{"compound": "MnGeO₃", "space_group": "No. 161", "method": "r2SCAN meta-GGA", "net moment [μB/formula unit]": 0.00}
{"compound": "Sc₂SbAsO₆", "space_group": "No. 146", "method": "rev-vdW-DF2", "total magnetic moment [μB per formula unit]": 0.00}
{"compound": "Rb₂KFeF₅", "space_group": "No. 113", "method": "r²SCAN+U", "magnetic moment [μB per formula unit]": 0.00}
{"compound": "SrRhSi₂", "space_group": "No. 11", "method": "r2SCAN meta-GGA", "total magnetic moment [μB/formula unit]": 0.00}